Simulation summary

compound & space group & method & remark & result \\
\hline
cubic GdRhAg12 & Fm-3c, no. 226 & PBE+U & - & cell volume V 2204 Å³; number of atoms in the cell 112; volume per atom 19.68 Å³ \\
hexagonal CsRbMg2Cl6 & P-6m2, no. 187 & PBE+D3(BJ) & - & unit cell volume 276.6 Å³; number of formula units Z 1; volume per atom 27.66 Å³ \\
monoclinic vanadium(V) oxide & C2/m, no. 12 & PET-OMAD-S (machine-learned potential) & - & volume of the conventional unit cell (Z = 2) 198.7 Å³ \\
monoclinic Ba2CrOF6 & Cc, no. 9 & PBE+U & - & cell volume 627.2 Å³; number of formula units Z 4 \\
trigonal BiMgZnAlTe2 & P3m1, no. 156 & r²SCAN+rVV10 & - & unit cell volume 186.4 Å³; number of atoms in the cell 6 \\
L21 Cu2ZrIn & - & DFT-r2SCAN & - & conventional cell volume 260.5 Å³; number of atoms in the cell 16 \\
Sc4AuGa3 & P4/mmm & SevenNet-l3i5 (machine-learned potential) & - & unit cell volume (8 atoms) 154.1 Å³ \\
cubic lithium antimonide & - & DFT-PBE & - & unit cell volume (16 atoms) 281.1 Å³ \\
rhombohedral InGa3AlP5 & R3m, no. 160 & r²SCAN+D3(BJ)+SOC & - & volume of the unit cell (hexagonal axes) 632.7 Å³; number of formula units Z 3 \\
CoPt2Ni & Cmmm & PET-OMat-S (machine-learned potential) & not the ground state & cell volume V 107.0 Å³; number of atoms in the cell 8 \\
orthorhombic MoCr2Ge & Ama2, no. 40 & DFT-r2SCAN & - & volume of the unit cell (Z = 4) 206.9 Å³ \\
CaGaGeH & P3m1 & DFT-PBE & - & unit cell volume (Z = 1) 71.60 Å³ \\
Cd4Sb2O & I4/mmm & DFT-PBEsol & - & volume of the unit cell (Z = 2) 312.7 Å³ \\
tetragonal V3Fe2 & P4/mmm, no. 123 & DFT-PBEsol & - & cell volume (Z = 2) 116.5 Å³; volume per atom 11.65 Å³ \\
triclinic Mg3In28CrN32 & P1, no. 1 & DFT-r2SCAN & - & unit cell volume (Z = 1) 972.2 Å³ \\
luzonite-type InGa3As4 & - & DFT-r2SCAN & - & volume of the unit cell 193.0 Å³; number of formula units Z 1; volume per atom 24.13 Å³ \\